Bi2Ge2Te5 (P-3m1) was studied in r2SCAN+rVV10, where its E_exfol equals 19.0 meV/Å^2, its per-atom exfoliation energy equals 33 meV per atom and its depth of the monolayer valence band maximum below the vacuum level equals 5.23 eV.
Within r2SCAN+rVV10 with HSE06 band edges, Se on Br's site in CuAlBr4 (P-42c) (in equilibrium with the phases into which the crystal would decompose) (remark: further charges may be stable) is found to have a defect formation energy at the valence band maximum (q = 0) of 1.06 eV and a defect formation energy at the valence band maximum (q = -1) of 2.93 eV.
Cd2Zn4Se4STe (P1, triclinic) was studied in DFT-PBEsol (remark: doubtful), where its one-third of the trace of the high-frequency dielectric tensor equals 7.466 and its long-wavelength refractive index n∞ averaged over polarisation directions equals 2.732.
Within r2SCAN+U, SrCeTi2O6 (I-42m) is found to have a DOS at the Fermi level of 0.22 per eV per atom.